First-principles data

## Sc2PdCu2 in I4/mmm
DFT (r2SCAN) results
energy above the ground-state hull: 12 meV atom⁻¹
energy of cohesion: 4.49 eV per atom
DOS(EF): 0.40 per eV per atom
band-structure Sommerfeld coefficient γ_band: 4.75 mJ/(mol K²)
crystallographic density Dx: 6.68 g/cm3

## UBiSb in #129
r2SCAN+rVV10 results
energy above the ground-state hull: 22 meV atom⁻¹
energy of cohesion: 4.20 eV per atom
DOS(EF): 0.51 per eV per atom
band-structure Sommerfeld coefficient γ_band: 3.57 mJ/(mol K²)
crystallographic density Dx: 10.78 g/cm3
ΔEf with SOC: -0.414 eV per atom

## Ba₃Sc₂O₆ in #139, temperature: 300
self-consistent phonons (a learned potential corrected by r2SCAN, on DFT's structure as the potential relaxed it when warm) results
vibrational entropy at 300 K from SCPH with an r2SCAN-corrected machine-learning potential: 280 J/(mol K)
dynamical stabilization temperature (SCPH, r2SCAN-corrected potential): 0.0 K
σ^A (300 K, SCPH, r2SCAN-corrected MLIP, no zero-point motion): 0.20

## Ti6NbPd5 in Immm
DFT (r2SCAN) results
energy above the ground-state hull: 48 meV atom⁻¹
energy of cohesion: 5.02 eV per atom
DOS(EF): 1.04 per eV per atom
band-structure Sommerfeld coefficient γ_band: 29.3 mJ/(mol K²)
crystallographic density Dx: 7.98 g/cm3

## Sc6BiAs2S3 in C2/m
DFT (r2SCAN) results
energy above the ground-state hull: 61 meV atom⁻¹
energy of cohesion: 5.11 eV per atom
DOS(EF): 0.39 per eV per atom
band-structure Sommerfeld coefficient γ_band: 11.0 mJ/(mol K²)
crystallographic density Dx: 4.98 g/cm3
ΔEf with SOC: -1.685 eV per atom

## CrNi₄Rh in #2
DFT (r2SCAN) results
energy above the ground-state hull: 100 meV atom⁻¹
energy of cohesion: 4.54 eV per atom
DOS(EF): 1.37 per eV per atom
band-structure Sommerfeld coefficient γ_band: 19.38 mJ/(mol K²)
crystallographic density Dx: 9.32 g/cm3

## Y₂Ti₂Si₂C in #139
DFT (r2SCAN) results
energy above the ground-state hull: 5 meV atom⁻¹
energy of cohesion: 5.81 eV per atom
DOS(EF): 0.46 per eV per atom
band-structure Sommerfeld coefficient γ_band: 7.56 mJ/(mol K²)
crystallographic density Dx: 4.41 g/cm3

## antiperovskite Ti₃AlN
PBEsol+DMFT results
Sommerfeld coefficient: 11.960 mJ/(mol K²)